{"formula": "SrCoGe2O6", "sg": "R3", "case": "kelvin: 600", "xc": "PBEsol+DMFT on the frontier bands at 600 K, paramagnetic", "paramagnet's gap by DMFT on the frontier bands [eV]": 3.0, "paramagnet's lasting local moment along one axis by DMFT on the frontier bands [μB]": 3, "instantaneous local moment along one axis by DMFT on the frontier bands [μB]": 3}
{"formula": "KTlMnO4", "sg": "P-3m1", "case": "bands: r2scan, kelvin: 600", "xc": "r2SCAN+DMFT on the frontier bands at 600 K, paramagnetic", "paramagnet's gap by DMFT on the frontier bands [eV]": 2.9, "paramagnet's lasting local moment along one axis by DMFT on the frontier bands [μB]": 1, "instantaneous local moment along one axis by DMFT on the frontier bands [μB]": 1}
{"formula": "K2MnO4", "sg": "Pnma", "case": "bands: r2scan, kelvin: 600", "xc": "r2SCAN+DMFT on the frontier bands at 600 K, paramagnetic", "paramagnet's gap by DMFT on the frontier bands [eV]": 4.2, "paramagnet's lasting local moment along one axis by DMFT on the frontier bands [μB]": 1}
{"formula": "CoF3", "sg": "C2/c", "case": "j: 0.9, bands: r2scan, kelvin: 600", "xc": "r2SCAN+DMFT on the frontier bands at 600 K with J = 0.9 eV, paramagnetic", "paramagnet's gap by DMFT on the frontier bands [eV]": 2.3, "paramagnet's lasting local moment along one axis by DMFT on the frontier bands [μB]": 4, "instantaneous local moment along one axis by DMFT on the frontier bands [μB]": 3.98}
{"formula": "spinel LiTi2O4", "sg": "Fd-3m", "case": "bands: r2scan, kelvin: 600", "xc": "r2SCAN+DMFT on the frontier bands at 600 K, paramagnetic", "paramagnet's gap by DMFT on the frontier bands [eV]": 0.0, "mass enhancement by DMFT on the frontier bands": 1.5, "paramagnet's lasting local moment along one axis by DMFT on the frontier bands [μB]": 0.2, "instantaneous local moment along one axis by DMFT on the frontier bands [μB]": 0.70}